Computed values

At the r2SCAN+rVV10 level, monoclinic Ba<sub>3</sub>O<sub>2</sub>Cl<sub>2</sub> (C2/m) shows an energy above hull (E<sub>hull</sub>) of 59 meV per atom, an E<sub>coh</sub> per atom of 5.03 eV per atom and a crystal density of 4.09 g/cm³.
At the r2SCAN and r2SCAN+rVV10 level, tetragonal YAgTe<sub>2</sub> (P-42<sub>1</sub>m) shows an electronic part of the relative permittivity (ε<sub>el</sub>) of 9.74, a lattice contribution to the permittivity ε<sub>latt</sub> of 7.50, a refractive index (RI) of 3.12, a birefringence of 0.142, a below-gap reflectance of 0.265 and an electronic polarisability of 20.8 Å³ per formula unit.
According to an optimally tuned hybrid (PBE-based, with a spin-orbit correction), weberite-type Y<sub>3</sub>TaO<sub>7</sub> (C222<sub>1</sub>) has a calculated difference between the minimum direct gap and the fundamental gap with the optimally tuned hybrid functional of 0.24 eV.
At the r2SCAN+rVV10 shifted to the HSE06 gap level, K2CrHf2Se6 (C2/m) shows a zero-frequency electronic refractive index of 2.67, an electronic part of the relative permittivity (ε<sub>el</sub>) of 7.13, a long-wavelength birefringence of 0.708, a birefringence value (Δn) at λ = 589 nm of 1.883, a threshold energy for direct absorption of 1 per micrometer of 1.38 eV and a calculated absorption edge offset above E<sub>g</sub> of 0.11 eV.